{"formula": "manganese copper oxide (Mn₇CuO₈)", "sg": "P4/mmm, #123", "case": "on the lattice of Mg7CuO8", "xc": "MACE-MPA-0 (machine-learned potential)", "B_0 [GPa]": 268}
{"formula": "ordered AlSb₀.₂₅As₀.₇₅", "sg": "P4̄3m, #215", "xc": "r2SCAN and r2SCAN+rVV10", "static dielectric constant": 10.7}
{"formula": "cesium sodium telluride (CsNaTe)", "sg": "P4/nmm, #129", "xc": "r2SCAN+rVV10", "hole effective mass in the ab plane [mₑ]": 1.1, "m_h* along c [mₑ]": 3.9}
{"formula": "CsZnP", "sg": "P-6m2", "xc": "PBEsol", "heat of formation [eV/atom]": -0.42}
{"formula": "sodium silver bismuth chloride (NaAgBiCl₆)", "sg": "C2/c, #15", "xc": "r2SCAN+rVV10", "principal component of the electric field gradient at the bismuth site [×10²¹ V/m²]": -6.69, "asymmetry parameter η of the Bi EFG tensor": 0.91, "modulus of the bismuth nuclear quadrupole coupling e²Qq/h [MHz]": 68.2, "maximum bismuth nuclear quadrupole resonance (NQR) frequency [MHz]": 10.6}
{"formula": "Sr₂Cu₂SbAs", "sg": "P6̄m2, #187", "xc": "r2SCAN", "absorption cross section per unit volume of a small sphere in water from 400 to 700 nm [μm²/μm³]": 12, "absorption cross section per unit volume of a small sphere in water from 700 to 1350 nm [μm²/μm³]": 0.59}
{"formula": "scandium lanthanum bismuth oxide (Sc₂LaBiO₆)", "sg": "Cc, #9", "xc": "MACE-MPA-0 (machine-learned potential)", "Voigt–Reuss–Hill shear modulus [GPa]": 61.12, "Hill-averaged Young's modulus [GPa]": 153.1, "highest Γ-point phonon frequency of the simulation cell [cm-1]": 666.0, "enthalpy of mixing ΔH_mix from the Cc end members ScBiO₃ and ScLaO₃ [meV per atom]": 16.52, "VRH Poisson's ratio": 0.253, "longitudinal sound velocity v_l (polycrystalline) [km s⁻¹]": 5.435}
{"formula": "Ba₂InSbTe₅", "sg": "Pnma, #62", "xc": "r2SCAN+rVV10", "K/G": 1.95, "speed of sound (longitudinal) [km s⁻¹]": 3.08, "transverse speed of sound [km s⁻¹]": 1.70, "average speed of sound [km s⁻¹]": 1.90, "T_Debye [K]": 171, "minimum phonon thermal conductivity [W m⁻¹ K⁻¹]": 0.33}
{"formula": "bilayer with GeI₂ on top of ZrS₂", "xc": "r2SCAN+rVV10 with HSE06 band edges", "conduction band offset (GeI₂ relative to ZrS₂) [eV]": 1.39}
{"formula": "ordered RhSn₀.₅Si₀.₅", "sg": "Pmmn, #59", "xc": "r2SCAN", "B_0 [GPa]": 168}
{"formula": "silver copper aluminum sulfide (AgCuAl₂S₄)", "sg": "I4̄2m, #121", "case": "mobile electrons", "xc": "r2SCAN + spin-orbit coupling", "S at carrier concentration 1e+18 cm⁻³ and T = 900 K [uV/K]": -466, "S at carrier concentration 1e+19 cm⁻³ and T = 900 K [uV/K]": -272, "S at carrier concentration 1e+20 cm⁻³ and T = 900 K [uV/K]": -111}
{"formula": "Rh-Ni-Al compound RhNiAl", "sg": "P3m1, #156", "xc": "PBEsol+SOC", "mean density of states in a window of roughly ±0.2 eV centred on E_F [states/eV per atom]": 1.174, "maximum spin magnetic moment on a single atom [Bohr magnetons]": 0.314, "max. abs. orbital moment on a single atom [Bohr magnetons]": 0.034}
{"formula": "In₆TeO₁₂", "sg": "R3̄, #148", "xc": "r2SCAN", "modulus of rigidity [GPa]": 66, "modulus of elasticity in tension [GPa]": 175}
{"formula": "HfZr₄Ta₂Nb₃Al₃₀", "sg": "I4mm, #107", "xc": "PBEsol", "net magnetization [Bohr magnetons per atom]": 0.00}
{"formula": "PtS2", "sg": "R-3m", "case": "N on S's site", "xc": "r2SCAN+rVV10 with HSE06 band edges", "emission FWHM at room temperature for hole capture in charge state -1 [eV]": 0.32}
{"formula": "Sr6IrZn", "sg": "C2/m", "xc": "r2SCAN+rVV10", "C11 [GPa]": 33.7, "C12 [GPa]": 7.7, "C13 [GPa]": 13.3, "C22 [GPa]": 23.5, "C23 [GPa]": 8.3, "C33 [GPa]": 28.8}